Computed values

When Zr2GaC (zirconium gallium carbide) (space group R3m, no. 160) is calculated with BLYP, the density of states within about 0.2 eV of the Fermi energy is 0.393 states/eV per atom and the Fermi velocity averaged over the Fermi surface is 4.415 10⁵ m/s. When CrAg3S4 (chromium silver sulfide) (space group P-43m, no. 215) is calculated with r2SCAN meta-GGA, the density of states within about 0.2 eV of the Fermi energy is 0.506 states/eV per atom, the spin polarisation in the vicinity of the Fermi level is 51.77 % and the largest single-site spin moment (m_max) is 1.708 Bohr magnetons.